Crystal, Space group, Method, Result
Y6Zn5In, Immm, DFT (r2SCAN), elastic constant (C11) 124 GPa; elastic constant (C12) 48.8 GPa; elastic constant (C13) 21.2 GPa; elastic constant (C22) 100 GPa; elastic constant (C23) 47.5 GPa; elastic constant (C33) 124 GPa
Rb2Ni(SO4)2·6H2O Tutton salt, -, r²SCAN+U, elastic constant (C44) 10.0 GPa; elastic constant (C55) 15.7 GPa; elastic constant (C66) 6.8 GPa; elastic constant (C15) -6.4 GPa; elastic constant (C25) 1.3 GPa; elastic constant (C35) -2.9 GPa